First-principles data

| Crystal | Symmetry | Functional | Computed Eg [eV] | expt. |
|---|---|---|---|---|
| magnesium monoxide (MgO) | P3m1 | QSGW | 7.66 | MgO (Fm-3m): band gap 7.7 eV (direct, optical) |
| CdZn3Sr2O6 | C2 | DFT-HSE06 | 2.46 | - |
| AlNa2RbF6 | P2_1/c | DFT-HSE06 | 8.69 | - |
| SiBO3 | R3 | DFT-r2SCAN | 5.70 | - |